At the PBEsol+DMFT level, V2Sn (space group I4/mmm) shows a largest lasting moment of a d shell in the paramagnet of 0.231 μB, a largest instantaneous moment of a d shell of 1.928 μB and a mass enhancement of the quasiparticles of 1.347.
At the PBEsol+DMFT level, the Al_{Si} defect in Nb₂MnSi₂ (space group P4/mbm) (sublattice concentration 1/12) (remark: not the ground state) shows a largest lasting moment of a d shell in the paramagnet of 2.783 μB and a largest instantaneous moment of a d shell of 3.130 μB.
According to PBEsol+DMFT, hexagonal MnCoGe (space group P63/mmc) (+2.4% biaxial strain in the (10-10) plane, other dimensions held) has a largest lasting moment of a d shell in the paramagnet of 3.310 μB and a largest instantaneous moment of a d shell of 3.511 μB.
According to PBEsol+DMFT, Fe (space group Fm3̄m) (+1.2% [001]/[110] shear strain) has a largest lasting moment of a d shell in the paramagnet of 0.597 μB, a largest instantaneous moment of a d shell of 1.905 μB and a mass enhancement of the quasiparticles of 1.866.
At the PBEsol+DMFT level, BaCa2Ti2H14 (space group I4/mmm) shows a largest lasting moment of a d shell in the paramagnet of 0.000 μB and a largest instantaneous moment of a d shell of 1.574 μB.
At the PBEsol+DMFT level, 3R-Nb₂CS₂ shows a largest lasting moment of a d shell in the paramagnet of 0.076 μB, a largest instantaneous moment of a d shell of 1.659 μB and a mass enhancement of the quasiparticles of 1.048.
According to PBEsol+DMFT, BaCuTeO₆ (space group P3̄1m) has a largest lasting moment of a d shell in the paramagnet of 0.170 μB and a largest instantaneous moment of a d shell of 0.927 μB.
At the PBEsol+DMFT level, Fe3B (space group Pnma) (+1% uniaxial strain along [001]) shows a largest lasting moment of a d shell in the paramagnet of 1.253 μB, a largest instantaneous moment of a d shell of 2.106 μB and a mass enhancement of the quasiparticles of 2.371.
According to PBEsol+DMFT, NbSn₂S₂Se₄ (space group P3m1) ((0001) plane strained biaxially by -2.4%) has a largest lasting moment of a d shell in the paramagnet of 0.291 μB, a largest instantaneous moment of a d shell of 1.699 μB and a mass enhancement of the quasiparticles of 1.121.
At the PBEsol+DMFT level, Sc₃Ag₃MnSe₈ (space group R3̄m) shows a largest lasting moment of a d shell in the paramagnet of 3.477 μB and a largest instantaneous moment of a d shell of 3.664 μB.
According to PBEsol+DMFT, Ni7Sn (space group P-6m2) (-1.2% biaxial strain in the (0001) plane) has a largest lasting moment of a d shell in the paramagnet of 0.319 μB, a largest instantaneous moment of a d shell of 1.042 μB and a mass enhancement of the quasiparticles of 2.052.
According to PBEsol+DMFT, Sc₃CoAl₃Ga₂ (space group P6̄2m) has a largest lasting moment of a d shell in the paramagnet of 0.109 μB, a largest instantaneous moment of a d shell of 1.389 μB and a mass enhancement of the quasiparticles of 1.100.
At the PBEsol+DMFT level, V substituting for Sb (3-fold site) in stibnite Sb2S3 (space group Pnma) (1 in 16) shows a largest lasting moment of a d shell in the paramagnet of 2.118 μB and a largest instantaneous moment of a d shell of 2.410 μB.
At the PBEsol+DMFT level, CoRh₃Bi₄P₄ (space group P1) ((100) plane strained biaxially by -3%) shows a largest lasting moment of a d shell in the paramagnet of 0.072 μB, a largest instantaneous moment of a d shell of 1.359 μB and a mass enhancement of the quasiparticles of 1.069.
At the PBEsol+DMFT level, Ca₂CdCuO₄ (space group Cmmm) shows a largest lasting moment of a d shell in the paramagnet of 0.110 μB, a largest instantaneous moment of a d shell of 0.673 μB and a mass enhancement of the quasiparticles of 1.226.
At the PBEsol+DMFT level, Ga substituting for Al in Hf2Ir2CoNiAl2 (space group P-4m2) (12.5% Ga) shows a largest lasting moment of a d shell in the paramagnet of 0.707 μB and a largest instantaneous moment of a d shell of 1.515 μB.